## Ni2MnF6 [Cmmm, no. 65]
DFT-PBE results
unit-cell volume: 435.6 Å³
number of atoms in the cell: 36

## YNiSb [F-43m]
DFT-PBEsol results
cell volume V (Z = 4): 246.6 Å³

## CrZrSbO6 [P42nm]
r2SCAN+U results
unit cell volume (Z = 2): 207.5 Å³

## PbAl2HfO6 [P4/mmm]
MACE-MPA-0 (machine-learned potential) results
unit-cell volume: 105.4 Å³
number of atoms in the cell: 10

## ordered NaAlSi0.5Sn0.5 [P4mm, no. 99]
DFT-PBE results
unit cell volume: 139.9 Å³
number of atoms in the cell: 6
volume per atom: 23.32 Å³

## SrPtPb [P2_13, no. 198]
DFT-PBEsol results
unit cell volume (Z = 4): 352.1 Å³
volume per atom: 29.34 Å³

## LiSm2YTe5 [Cmc2_1, no. 36]
r2SCAN+rVV10 results
cell volume V (36 atoms): 1120 Å³

## C13H14N4O5 [P-1, no. 2]
r2SCAN+rVV10 results
volume of the unit cell: 635.8 Å³
number of formula units Z: 2